First-principles data

With MS-PBEl, we obtain for ZnGaAlS2O2 (C2) (remark: doubtful: it includes the strain energy of another functional's geometry) a mixing enthalpy with respect to I-4 ZnGaAlS4 and I-4 ZnGaAlO4 of 71.82 meV atom⁻¹.